Computed values

Q: What does r²SCAN give for Nb3TaC3 in #160?
A: The cell volume V (hexagonal axes, Z = 3) is 261.7 Å³ and the volume per atom is 12.46 Å³.

Task: estimate the PBE+U result for Ba3CrO4F in I4/mcm.
Answer: volume of the conventional unit cell 639.0 Å³ and number of formula units Z 4